DFT results

[r2SCAN] FeAs4 [C2/m, No. 12]: electron effective mass at 9° from the normal to the bc plane = 0.29 m_e, me*[010] = 0.33 m_e, effective electron mass at 9° to the c direction = 0.93 m_e
[r2SCAN] K2NpF8 [I4/mmm, No. 139]: Np local moment = 0.94 Bohr magnetons
[r2SCAN] Sr4Ru6O18Cl [I23, No. 197]: bulk modulus K = 90 GPa
[r²SCAN+U] CaFe3Si4O12 [C2, No. 5] (remark: has imaginary modes): phonon ω_min (imaginary modes negative) = -314 1/cm, maximum phonon frequency = 1121 1/cm, highest zone-center longitudinal optical phonon frequency = 1101 1/cm
[r2SCAN] Np2PuO6 [Immm, No. 71]: magnetic moment per atom = 0.00 μB per atom
[r2SCAN] Mg2Pd5InSi2 [P4/mbm, No. 127]: Im ε_inter at ħω = 3 eV = 8.4, Im ε_inter at ħω = 5 eV = 5.8
[r²SCAN and r²SCAN+rVV10] ordered Mg0.5Cd0.5Te [I-42d, No. 122] (remark: signs depend on the cell's orientation): electrooptic constant r63 = -3.88 pm/V, electrooptic constant r41 = -3.58 pm/V
[SevenNet-l3i5 (machine-learned potential)] PdAg3 [P63/mmc, No. 194]: enthalpy of formation = -0.06 eV atom⁻¹
[r2SCAN] MgS [R3m, No. 160]: maximum TSM electromechanical coupling k² = 6.6 %, largest effective e31 of a substrate-clamped film = 0.41 C/m², maximum energy harvesting figure of merit = 2.8 GPa
[r2SCAN] K2Zn3S4 [Ibam]: main component Vzz of the EFG tensor at K = 0.64 ×10²¹ V/m², potassium electric field gradient (EFG) asymmetry parameter = 0.37, size of the K NMR quadrupolar coupling CQ = 0.936 MHz, highest nuclear quadrupole resonance frequency of potassium = 0.478 MHz, main component Vzz of the EFG tensor at S = -3.48 ×10²¹ V/m², sulfur electric field gradient (EFG) asymmetry parameter = 0.93
[r²SCAN+U] cobaltarthurite (CoFe2(AsO4)2(OH)2·4H2O): splitting between the top valence band and the next same-spin band = 0.00 eV, splitting between the highest spin-up and highest spin-down valence states = 0.28 eV
[PET-OMAD-S (machine-learned potential)] Hf2CuAl [Amm2]: lowest optical-branch frequency at the BZ center (negative for an imaginary mode) = 106.1 1/cm